When InMg3Sm2 (R-3m) is calculated with r2SCAN, the unit cell volume (hexagonal axes) is 464.9 Å³ and the number of atoms in the cell is 18.
When Ba4GeS5 (I4) is calculated with MS1 (remark: doubtful: the cell isn't fully relaxed), the unit cell volume (Z = 2) is 630.6 Å³.
When WNb (Imma) is calculated with PET-MAD-S 1.6 (machine-learned potential), the unit cell volume (8 atoms) is 135.6 Å³ and the volume per atom is 16.95 Å³.
We ran PBEsol on PdLa4PS2 (P2/m) and found that its unit cell volume (8 atoms) is 205.5 Å³ and its volume per atom is 25.68 Å³.
When ZnO (P4_2/mnm) is calculated with LDA+U, the unit-cell volume (8 atoms) is 89.92 Å³.
We ran HSE06 on CuSrBaAsO (Cm) and found that its unit cell volume is 919.6 Å³ and its number of atoms in the cell is 40.
When Ca4AsTe2Cl (I4/mmm) is calculated with r2SCAN, the unit cell volume (16 atoms) is 478.8 Å³ and the volume per atom is 29.92 Å³.
We ran r2SCAN on Sn3HfO8 (P422) and found that its unit cell volume is 133.4 Å³ and its number of formula units Z is 1.
When C16H4F6P2O2 (P-1) is calculated with r2SCAN+D3(BJ), the conventional cell volume is 353.7 Å³, the number of formula units Z is 1 and the volume per atom is 11.79 Å³.
We ran r2SCAN on double perovskite LuBa2SbO6 and found that its unit cell volume is 585.2 Å³ and its number of atoms in the cell is 40.
We ran r2SCAN+rVV10 on Nb6KTe8 (P-3) and found that its cell volume is 371.2 Å³ and its number of formula units Z is 1.
When MgGeP2 (R-3m) is calculated with SevenNet-l3i5 (machine-learned potential), the unit cell volume (hexagonal axes) is 211.7 Å³ and the number of formula units Z is 3.